First-principles data

orthorhombic Sr₂Zn₃O₅ (strontium zinc oxide) (Immm) | r2SCAN shifted to the HSE06 gap | theoretical absorption edge offset above Eg 1.20 eV | direct absorption edge (α = 10 μm⁻¹) 4.03 eV | absorption coefficient at 589 nm from direct transitions 0.00 per μm | ideal solar cell efficiency η (thickness L = 0.5 μm, direct absorption) 2.3 %
NiIrGe2 (Pmn21), (001) surface, no spin | DFT-r2SCAN | surface formation energy 1.71 J/m^2
tetragonal Pt-Ga-Sn compound Pt₉Ga₂Sn (P4/mmm) | DFT-r2SCAN | unscreened Drude plasma frequency ħω_p 2.70 eV | minimum principal-axis bare plasma energy ħω_p,min 1.99 eV | lowest plasmon excitation energy 21.31 eV | solar absorptance of an opaque sample 40 % | luminous transmittance T_lum for a 10 nm thin film 9 % | spectral width of the hyperbolic regime 0.00 eV
orthorhombic ScSb₃S₆ (Cmc2₁) | r2SCAN+rVV10 | cell volume per atom 23.7 Å³ per atom
tetragonal Fr₃OsF₇ (francium osmium fluoride) (P4/mbm) | DFT-r2SCAN | distance to the convex hull 0.0 meV atom⁻¹ | density 6.85 g/cm3 | ΔEf with SOC -2.555 eV per atom
LaCeO2S (P3m1) | DFT-r2SCAN | in-plane (ab) hole effective mass 34 mₑ
trigonal PtB (platinum boride) (P3̄m1), (0001) slab, outermost layer Pt, subsurface B | DFT-r2SCAN | work function 4.69 eV
Ba3SrS4 (P4/mmm) | r2SCAN+rVV10 | n-type DOS effective mass 0.75 mₑ | effective DOS Nc (T = 300 K) 1.6e+19 cm⁻³ | energy difference between the first and second conduction bands 0.00 eV | hole mass 0.92 mₑ | hole DOS effective mass 2.8 mₑ | valence band effective density of states Nv at 300 K 1.2e+20 cm⁻³
tetragonal AuI (gold iodide) (P4₂/ncm), positive charge carriers (holes) | HSE06 with spin–orbit coupling | largest ratio of power factor to scattering time at 300 K 6.0 ×10¹⁰ W/(m K² s) | largest ratio of power factor to scattering time at 600 K 17 ×10¹⁰ W/(m K² s) | largest ratio of power factor to scattering time at 900 K 31 ×10¹⁰ W/(m K² s)
cubic IrPTe (P2₁3) | r2SCAN with spin–orbit coupling (remark: The undoped crystal's own electrons and holes change the coefficient by 10 μV/K or more up to 10¹⁸ per cm³ at 900 K, and the second set's often at heavier doping and lower temperature too. Those values hang on the gap, and on giving electrons and holes the same relaxation time. r2SCAN usually makes a gap too narrow. HSE06 gives these bands a gap of 1.45 eV) | intrinsic carrier density at 600 K 3.6e+15 cm⁻³ | intrinsic carrier density at 900 K 2.2e+17 cm⁻³
tetragonal La₂Sc₂CBi₂ (I4/mmm) | r2SCAN+rVV10 | spectral reflectance R(λ) at 450 nm 40 % | spectral reflectance R(λ) at 550 nm 37 % | spectral reflectance R(λ) at 633 nm 34 % | spectral reflectance R(λ) at 650 nm 34 %
monoclinic Mg-Cu-Ga compound Mg₂Cu₂Ga₃ (C2/m) | DFT-r2SCAN | imaginary part of the interband dielectric function at 3 eV 16 | imaginary part of the interband dielectric function at 5 eV 4.4
monoclinic Ca-Pd-In compound Ca₂Pd₂In (C2/c) | DFT-PBEsol | line resistivity at 8 nm linewidth and 300 K (square cross-section) 38.0 μΩ·cm
Pd5GaBi (P4/mmm) | DFT-r2SCAN | bulk modulus B0 145 GPa
cubic RhPSe (P2₁3), Cl dopant on a Se site | r2SCAN with HSE06 band edges (remark: further charges may be stable) | unpaired electron count at charge +1 0.00 | unpaired electron count at charge 0 1
Zr2Ni2AlSb (I-42d) | DFT-r2SCAN | rigidity modulus 81.3 GPa | E 202 GPa | Poisson ratio 0.25 | density 6.82 g/cm3 | bulk modulus of elasticity 133 GPa | universal anisotropy index A^U 0.06
tetragonal Fe-Rh-Pd compound Fe₅Rh₄Pd (P4/mmm) | r2SCAN with spin–orbit coupling | spin-only magnetisation 1.82 T
rhombohedral Sb₄Se₃ (R3̄m), uniaxially strained by -2% along [11̄00] | MACE-MPA-0+D3(BJ) (machine-learned potential) | strain energy 1.168 meV atom⁻¹ | σ_uniaxial (tensile > 0) -0.667 GPa
tetragonal rutile SnO₂, complex of a Zn dopant on a Sn site and a Zn dopant on a Sn site | DFT-r2SCAN (remark: the host may rearrange around Zn_Sn–Zn_Sn(-2)) | binding energy of the complex for (Zn_Sn–Zn_Sn)′′ from Zn_Sn′ + Zn_Sn′ (isolated defects minus complex) 0.19 eV
Hf2Ag3In2 (C2/m) | DFT-r2SCAN | bulk resistivity times mean free path along the axis where the product is largest 21.8 ×10⁻¹⁶ Ω m²
PbSnS2 (R3m) | DFT-HSE06 | cell volume per atom 27.0 Å³ per atom
tetragonal Ti-Rh compound Ti₂Rh (I4/mmm), -3% strain along the [001] axis, no transverse cell relaxation | DFT-PBEsol | theoretical electronic band gap 0.00 eV; vs lab value: unstrained Ti2Rh (phase not stated): band gap 0 eV (a metal, no gap)
monoclinic CuMg₂InSe₄ (copper magnesium indium selenide) (Cm) | r2SCAN+rVV10 | F_vib including zero-point energy at 50 K 29 meV atom⁻¹ | F_vib including zero-point energy at 100 K 24 meV atom⁻¹ | F_vib including zero-point energy at 200 K 2 meV atom⁻¹ | F_vib including zero-point energy at 298 K -31 meV atom⁻¹ | F_vib including zero-point energy at 600 K -175 meV atom⁻¹ | F_vib including zero-point energy at 1000 K -424 meV atom⁻¹
orthorhombic Ag₂TiGeO₅ (Cmc2₁) | DFT-r2SCAN | cell volume per atom 12.5 Å³ per atom
orthorhombic La₂TiO₅, interstitial Ti | DFT-HSE06 | (+4/+3) thermodynamic transition level above the valence band edge 2.88 eV | (+4/+3) thermodynamic transition level below the conduction band edge 2.25 eV | (+3/+2) thermodynamic transition level above the valence band edge 3.30 eV | (+3/+2) thermodynamic transition level below the conduction band edge 1.82 eV | (+2/+1) thermodynamic transition level above the valence band edge 4.08 eV | (+2/+1) thermodynamic transition level below the conduction band edge 1.04 eV
orthorhombic La₂YZnS₅ (lanthanum yttrium zinc sulfide) (Cmc2₁) | DFT-r2SCAN | EFG tensor eigenvalue Vzz for Y -1.08 ×10²¹ V/m² | η of the EFG at Y 0.45 | EFG tensor eigenvalue Vzz for Zn 6.56 ×10²¹ V/m² | η of the EFG at Zn 0.11 | magnitude of the Zn quadrupole coupling constant 19.3 MHz | highest ν_NQR(Zn) 5.79 MHz
cubic Ti-Rh-Cu-Ga compound TiRhCuGa (F4̄3m), at the lattice parameters of TiRhCuSn | DFT-r2SCAN | lowest q = 0 optical phonon frequency ν_opt (minus sign if imaginary) 54.72 cm^-1
rhombohedral Hg₃FeO₂F₆ (R3̄m) | r2SCAN+U+rVV10 | magnitude of ms(Fe) with SOC 4.05 μB | magnitude of ms(O) with SOC 0.27 μB | total spin magnetic moment with spin-orbit coupling 5.41 μB per formula unit
orthorhombic ordered HgTe₀.₂₅S₀.₇₅ (Pmn2₁) | GW (G0W0 from HSE06) | theoretical direct gap Eg^dir 0.32 eV | renormalisation factor Z at the valence-band maximum 0.72 | CBM quasiparticle weight Z 0.75
hexagonal Ba₇Cl₂F₁₂ (P6̄) | DFT-r2SCAN | bulk modulus B0 58 GPa
orthorhombic PtTi₅O₁₂ (platinum titanium oxide) (Pnc2) | r2SCAN+U | formation energy from the elements -2.86 eV per atom
Cd₀.₅Zn₀.₅Se/Zn₀.₅₆₂₅Cd₀.₃₁₂₅Mg₀.₁₂₅Se heterostructure on a (001) InP substrate | HSE06 with spin–orbit coupling | conduction band offset (Zn0.5625Cd0.3125Mg0.125Se relative to Cd0.5Zn0.5Se) 0.190 eV | valence band offset (Cd0.5Zn0.5Se relative to Zn0.5625Cd0.3125Mg0.125Se) 0.0548 eV | theoretical band gap of Cd0.5Zn0.5Se 1.75 eV | theoretical band gap of Zn₀.₅₆₂₅Cd₀.₃₁₂₅Mg₀.₁₂₅Se 2.00 eV